{"formula": "Sr₁₆Al₂₄O₄₈Se₃Cl", "sg": "F4̄3m", "xc": "r²SCAN", "unit cell volume (Z = 4) [Å³]": 6492}
{"formula": "SnSi₇", "sg": "P4̄3m", "xc": "PET-MAD-S 1.6 (machine-learned potential)", "unit cell volume [Å³]": 174.4, "number of atoms in the cell": 8, "volume per atom [Å³]": 21.80}
{"formula": "Fe₆AlSn", "sg": "P4/mmm", "xc": "r²SCAN", "unit cell volume [Å³]": 103.8, "number of formula units Z": 1, "volume per atom [Å³]": 12.98}
{"formula": "Li4AlH3O2", "sg": "R-3m", "xc": "r2SCAN+D4", "unit cell volume (hexagonal axes, Z = 3) [Å³]": 236.4}
{"formula": "Y₂Pt₃PdZn₂", "sg": "P3m1", "xc": "PET-OMAD-S (machine-learned potential)", "unit cell volume (8 atoms) [Å³]": 145.2}
{"formula": "CdNi₂", "sg": "Pnma", "xc": "BEEF-vdW", "unit cell volume (Z = 4) [Å³]": 169.5, "volume per atom [Å³]": 14.12}
{"formula": "Co₂PtNi", "sg": "Cmmm", "xc": "PBEsol", "unit cell volume (8 atoms) [Å³]": 94.18}
{"formula": "La₄AsP₃", "sg": "R3̄m", "xc": "r²SCAN", "unit cell volume (hexagonal axes, 24 atoms) [Å³]": 682.1}
{"formula": "Zr₄PdNi", "sg": "I422", "xc": "HSE12", "unit cell volume (Z = 2) [Å³]": 230.5, "volume per atom [Å³]": 19.20}
{"formula": "Mn₃In₂Si", "sg": "Cmmm", "xc": "r2SCAN+rVV10", "unit cell volume [Å³]": 188.8, "number of atoms in the cell": 12, "volume per atom [Å³]": 15.74}
{"formula": "rock-salt vanadium carbide", "xc": "LDA", "unit cell volume (8 atoms) [Å³]": 68.35}
{"formula": "BaGa₂B₂O₇", "sg": "R32", "xc": "r²SCAN", "unit cell volume (hexagonal axes) [Å³]": 565.8, "number of atoms in the cell": 36}
{"formula": "Sn₃W₈Se₁₉", "sg": "P3", "xc": "r²SCAN", "unit cell volume (30 atoms) [Å³]": 748.2}
{"formula": "SrInAs", "sg": "P3m1", "xc": "r2SCAN+rVV10", "unit cell volume (3 atoms) [Å³]": 88.89, "volume per atom [Å³]": 29.63}
{"formula": "K₂SrOsO₆", "sg": "P2₁/c", "xc": "PBE", "unit cell volume [Å³]": 321.4, "number of formula units Z": 2}
{"formula": "HfZrGe₄", "sg": "P1̄", "xc": "BEEF-vdW", "unit cell volume (12 atoms) [Å³]": 220.9, "volume per atom [Å³]": 18.41}
{"formula": "Y₂Te₃ (yttrium(III) telluride)", "sg": "R3̄m", "xc": "r2SCAN+rVV10", "unit cell volume (hexagonal axes, 15 atoms) [Å³]": 518.4, "volume per atom [Å³]": 34.56}
{"formula": "CuTiO₃ (copper titanate)", "sg": "Pnma", "xc": "PBEsol", "unit cell volume (20 atoms) [Å³]": 194.4, "volume per atom [Å³]": 9.719}
{"formula": "ScBi₂AlO₆", "sg": "R3", "xc": "PET-OMat-S (machine-learned potential)", "unit cell volume (hexagonal axes) [Å³]": 381.2, "number of formula units Z": 3}
{"formula": "Cd₂Bi", "sg": "P6̄m2", "xc": "PBE", "unit cell volume [Å³]": 82.73, "number of formula units Z": 1, "volume per atom [Å³]": 27.58}
{"formula": "IrPtSi", "sg": "P4/nmm", "xc": "r²SCAN", "unit cell volume (Z = 2) [Å³]": 89.93}
{"formula": "RbNi₄O₈", "sg": "C2/m", "xc": "r2SCAN+rVV10", "unit cell volume [Å³]": 360.4, "number of formula units Z": 2}
{"formula": "Li₃In₂AlTe₆", "sg": "I4̄2d", "xc": "r2SCAN+rVV10", "unit cell volume [Å³]": 1519, "number of atoms in the cell": 48}
{"formula": "ZnSe", "sg": "Fm-3m", "xc": "TM", "unit cell volume (8 atoms) [Å³]": 146.8}